Computed values

## Mg3Ag7Ga2 (I4/mmm)
r2SCAN results
unscreened plasma energy of the conduction electrons: 7.30 eV
minimum Drude plasma frequency over polarization directions: 7.16 eV
lowest bulk plasmon energy: 9.56 eV
plasmonic figure of merit −ε′/ε″ at 633 nm: 0.69
solar-weighted absorptance of an optically thick sample: 24 %
visible transmittance T_vis at a film thickness of 10 nm: 27 %